Calculated properties

Compound & Space group & Case & Theory & Result \\
\hline
Be2PN3 & Cmc21 & -0.75% uniaxial strain along [001] & PBEsol & lowest Γ-point phonon frequency excluding acoustic modes (imaginary reported as negative) 316.3 cm^-1; ⟨ε$_∞$⟩ 4.667; polarization-averaged long-wavelength refractive index 2.160 \\
ScPO$_4$ & Cmmm, orthorhombic & - & MACE-MPA-0 (machine-learned potential) & lowest Γ-point phonon frequency excluding acoustic modes (imaginary reported as negative) 71.75 cm^-1 \\
Ta$_2$Al & P6$_3$/mmc, hexagonal & - & EAM (force field) & lowest Γ-point phonon frequency excluding acoustic modes (imaginary reported as negative) -119.7 cm^-1 \\
CaLaIrGa & Amm2, orthorhombic & - & PBEsol & lowest Γ-point phonon frequency excluding acoustic modes (imaginary reported as negative) 84.95 cm^-1; λ 0.402; mean free path l$_e$ of conduction electrons at room temperature 4.535 nm \\
Fe$_6$Co$_2$MnNi & P4mm, tetragonal & - & MACE-MPA-0 (machine-learned potential) & lowest Γ-point phonon frequency excluding acoustic modes (imaginary reported as negative) 88.11 cm^-1 \\
MgAu$_2$F$_8$ & C2/m, monoclinic & - & rVV10 & lowest Γ-point phonon frequency excluding acoustic modes (imaginary reported as negative) 20.90 cm^-1 \\
ZrIrSb & F-43m & - & LDA & lowest Γ-point phonon frequency excluding acoustic modes (imaginary reported as negative) 181.7 cm^-1 \\
L12 Fe$_3$Ga & - & - & HSE06 & lowest Γ-point phonon frequency excluding acoustic modes (imaginary reported as negative) 193.0 cm^-1 \\
Nb3Pt4 & I4/mmm & - & r2SCAN & lowest Γ-point phonon frequency excluding acoustic modes (imaginary reported as negative) 61.13 cm^-1 \\
Cu2S2Se2TiZn & Fmm2, No. 42 & - & HSE06 & lowest Γ-point phonon frequency excluding acoustic modes (imaginary reported as negative) 65.03 cm^-1 \\
La$_4$NiGa$_3$ & Pmm2, orthorhombic & - & r2SCAN & lowest Γ-point phonon frequency excluding acoustic modes (imaginary reported as negative) -28.90 cm^-1 \\
SiGe$_7$ & P-4m2, tetragonal & [110] axis strained uniaxially by -1% & GFN1-xTB (tight binding) & lowest Γ-point phonon frequency excluding acoustic modes (imaginary reported as negative) 53.80 cm^-1 \\
GaB$_2$As$_3$ & P3m1, trigonal & - & PBEsol & lowest Γ-point phonon frequency excluding acoustic modes (imaginary reported as negative) 71.62 cm^-1; κ$_l$,avg (300 K) 55.84 W/m-K; lattice thermal conductivity κ$_⊥$ (normal to c) at room temperature 68.03 W/m-K; orientation-averaged phonon thermal conductivity at room temperature for isotopically pure material 57.26 W/m-K \\
Zn$_3$ScInSe$_6$ & R3, rhombohedral & - & SevenNet-0 (machine-learned potential) & lowest Γ-point phonon frequency excluding acoustic modes (imaginary reported as negative) 48.61 cm^-1 \\
rock-salt PbSe & - & +2.4% biaxial strain in (110), no Poisson relaxation & LDA & lowest Γ-point phonon frequency excluding acoustic modes (imaginary reported as negative) -38.56 cm^-1 \\
FeWB$_4$ & Immm, orthorhombic & - & PBEsol & lowest Γ-point phonon frequency excluding acoustic modes (imaginary reported as negative) -87.12 cm^-1 \\